tetragonal Y<sub>2</sub>MnNi<sub>3</sub>As<sub>4</sub> in P-4m2, #115
functional: r2SCAN+SOC
magneto-crystalline anisotropy energy density K<sub>MCA</sub>: -0.071 MJ/m³
MCA energy: -0.073 meV per magnetic atom

triclinic K<sub>2</sub>Zr<sub>7</sub>Cl<sub>18</sub> in P-1, #2
functional: r2SCAN+rVV10 shifted to the HSE06 gap
n (λ = 589 nm, E at 33° to c): 2.07
real part of the refractive index at 589 nm with the electric field 13° off the a axis: 2.15
refractive index at 589 nm in a direction 26° from the b axis: 2.24

tetragonal WPd<sub>6</sub>Al in P4/mmm, #123
functional: r2SCAN+SOC
orbital moment of W for c-axis magnetisation: -0.064 μB
μ<sub>orb</sub> of W (spins ∥ a): -0.104 μB

rhombohedral Mg<sub>2</sub>GaAl<sub>3</sub>O<sub>8</sub> in R3m, #160
functional: hybrid DFT (HSE06)
calculated max. energy gap near E<sub>F</sub>: 5.473 eV
calculated HOMO-LUMO energy gap ΔE<sub>HL</sub>: 5.473 eV

cubic BaInO<sub>3</sub> in Pm-3m, #221
functional: r2SCAN-L
DOS near E<sub>F</sub> (about ±0.2 eV): 1.058 states/eV per atom

monoclinic C<sub>2</sub>H<sub>4</sub>O in P2<sub>1</sub>/c, #14
functional: hybrid DFT (HSE06)
calculated bandgap: 7.4 eV

orthorhombic Ba<sub>2</sub>In<sub>3</sub>Sn in Pmm2, #25
functional: DFT (r2SCAN)
N(E<sub>F</sub>) including spin-orbit coupling: 0.39 per eV per atom

MgSc2Pb2 in P4/mbm
functional: SevenNet-l3i5 (machine-learned potential)
remark: without LO-TO splitting
ω<sub>max</sub>(Γ): 218 1/cm

orthorhombic SeOF<sub>2</sub> in Pca2<sub>1</sub>, #29, at 2 GPa
functional: G0W0+BSE
binding energy of the lowest Q = 0 exciton: 1.203 eV
first bright exciton energy E<sub>X</sub>: 5.352 eV
n<sub>BSE</sub>(589 nm): 1.779

Ho2CuB4O10 in P21/c, at 600 K
functional: DFT (r2SCAN)
frequency ω at which the normalized cumulative κ<sub>L</sub> reaches 50%: 65 1/cm
frequency ω at which the normalized cumulative κ<sub>L</sub> reaches 90%: 630 1/cm

tetragonal Fe<sub>2</sub>ZnAl<sub>3</sub> in P4/mmm, #123
functional: DFT (r2SCAN)
remark: The state that began with all its spins parallel has lost its moments, and lies 73 meV per spin above this order in r2SCAN, which is far less than parallel spins do in the model. So its spins don't follow the model, and none of these values can be relied on
mean combined spin moment of each Fe atom and the polarization it induces: 1.11 μB

tetragonal NdIrSb in I4<sub>1</sub>md, #109
functional: PBEsol+SOC
DOS near E<sub>F</sub> (about ±0.2 eV): 2.118 states/eV per atom
maximum site-projected spin moment: 2.961 μB
largest single-atom μ<sub>orb</sub> (magnitude): 1.882 μB

tetragonal Li<sub>7</sub>VN<sub>4</sub> in P4<sub>2</sub>/nmc, #137, holes
functional: r2SCAN+SOC
S (900 K, doping 1e+18 cm⁻³): 690 uV/K
S (900 K, doping 1e+19 cm⁻³): 492 uV/K
S (900 K, doping 1e+20 cm⁻³): 298 uV/K
S (900 K, doping 1e+21 cm⁻³): 138 uV/K

CaVOS2 in C2/m
functional: DFT (r2SCAN)
√⟨u_a²⟩ of Ca at 298 K: 0.106 Å
RMS atomic displacement (Ca, b axis, 298 K): 0.081 Å
u<sub>rms</sub> of Ca along c at 298 K: 0.093 Å
√⟨u_a²⟩ of V at 298 K: 0.104 Å
RMS atomic displacement (V, b axis, 298 K): 0.100 Å
u<sub>rms</sub> of V along c at 298 K: 0.107 Å

triclinic C<sub>4</sub>H<sub>6</sub>N<sub>4</sub>O<sub>3</sub>Se<sub>2</sub> in P-1, #2, -1.6% biaxial strain in the (100) plane
functional: r2SCAN+D3(BJ)
mean atomic volume: 11 Å³ per atom

spinel MnFe2O4 in Fd-3m, Ru substituting for Fe, 1 in 8
functional: hybrid DFT (HSE06)
remark: doubtful
net spin magnetic moment per cell: 50 μB
maximum site-projected spin moment: 4.555 μB